- GaZnLa3Se7 in P63, Ga vacancy (VGa), under the most favorable growth conditions for the defect: r²SCAN+rVV10 with HSE06 band edges (remark: further charges may be stable) E_form at the VBM (q = +1) 2.33 eV, E_form at the VBM (q = -1) 3.66 eV, E_form at the VBM (q = -2) 4.59 eV, E_form at the VBM (q = -3) 5.72 eV
- HfCu2Te3 in C2/m, Cu-on-Hf antisite (CuHf), under the most favorable growth conditions for the defect: r²SCAN with HSE06 band edges E_form at the VBM (q = -1) 1.33 eV, E_form at the VBM (q = -3) 2.03 eV
- PtP2O6 in Pmna, S on O's site, site 8i at 0.11 0.26 0.83, in the growth that favours it most: r²SCAN with HSE06 band edges E_form at the VBM (q = +1) 1.46 eV, E_form at the VBM (q = 0) 1.97 eV
- PtMgSr3O6 in R-3c, F replacing O (FO), under the most favorable growth conditions for the defect: r²SCAN with HSE06 band edges E_form at the VBM (q = +1) -0.17 eV, E_form at the VBM (q = 0) 2.02 eV, E_form at the VBM (q = -1) 4.60 eV
- WLu6O12 in R-3, Lu interstitial (Lu_i), under the most favorable growth conditions for the defect: r²SCAN with HSE06 band edges E_form at the VBM (q = +3) -4.70 eV, E_form at the VBM (q = +2) -1.83 eV
- Na3BP2 in P21/c, H interstitial (H_i), under the most favorable growth conditions for the defect: r²SCAN with HSE06 band edges E_form at the VBM (q = +1) 0.45 eV, E_form at the VBM (q = 0) 1.58 eV, E_form at the VBM (q = -1) 2.40 eV
- Ba2SiSe4 in P21/m, Si interstitial (Si_i), under the most favorable growth conditions for the defect: r²SCAN+rVV10 with HSE06 band edges E_form at the VBM (q = -2) 7.38 eV
- SrK2P4O12 in I-4, Cl replacing O (ClO), 8g site at (0.11, 0.69, 0.04), under growth conditions most favorable to the defect: r²SCAN with HSE06 band edges E_form at the VBM (q = +1) -2.36 eV, E_form at the VBM (q = 0) 2.71 eV, E_form at the VBM (q = -1) 6.43 eV
- Cu2ZnSnSeS3 in P1, S vacancy, site 1a at 0.34 0.38 0.23, in the growth that favours it most: r²SCAN with HSE06 band edges (remark: further charges may be stable) E_form at the VBM (q = 0) 1.26 eV
- AgInTeSe in Cc, Ag on In's site, in the growth that favours it most: r²SCAN+rVV10 with HSE06 band edges (remark: further charges may be stable) E_form at the VBM (q = 0) 1.41 eV, E_form at the VBM (q = -1) 1.52 eV, E_form at the VBM (q = -2) 2.38 eV
- Mg2Ge3O8 in C2/m, Mg-on-Ge antisite (MgGe), Wyckoff position 2a at (0, 0, 0), chemical potentials most favourable to the defect: r²SCAN with HSE06 band edges (remark: further charges may be stable) E_form at the VBM (q = -1) 5.40 eV, E_form at the VBM (q = -2) 7.47 eV
- palladium(II) iodate in Pbca, Nd at the Pd position, in equilibrium with the phases into which the crystal would decompose: r²SCAN+rVV10 with HSE06 band edges (remark: further charges may be stable) E_form at the VBM (q = +1) 0.32 eV, E_form at the VBM (q = 0) 2.37 eV
- CdO in Fm-3m, N replacing O (NO), under the most favorable growth conditions for the defect: r²SCAN with HSE06 band edges E_form at the VBM (q = 0) 3.20 eV, E_form at the VBM (q = -1) 4.53 eV
- VCa3N3 in Cmcm, O replacing N (O_N), 8g site at (0.19, 0.62, 0.25), under growth conditions most favorable to the defect: r²SCAN with HSE06 band edges (remark: further charges may be stable) E_form at the VBM (q = 0) 0.88 eV
- orthorhombic RuTe2, Ru vacancy (VRu), under the most favorable growth conditions for the defect: r²SCAN with HSE06 band edges (remark: further charges may be stable) E_form at the VBM (q = -2) 1.85 eV
- HgAg2GeS4 in I-42m, Er replacing Hg (ErHg), under the most favorable growth conditions for the defect: r²SCAN with HSE06 band edges E_form at the VBM (q = +1) 0.16 eV, E_form at the VBM (q = 0) 1.37 eV